First-principles data

formula & space group & system & functional & strain averaged over the two transverse directions [%] \\
\hline
MgGeN2 & R-3m & -0.8% uniaxial strain along [0001] & DFT-PBEsol & 0.080 \\
TiSiC2 & P3m1 & +1% uniaxial strain along [0001] & DFT-PBEsol & -0.283 \\